First-principles data

Calculations on NiO4Sr2 [I4/mmm, #139] (ferromagnetic configuration) with GGA-PBEsol yield a V/N of 12.5 A^3/atom.
With MACE-MPA-0 (machine-learned potential), we obtain for La2HfN2S2 [I4/mmm] a V/N of 18.8 A^3/atom.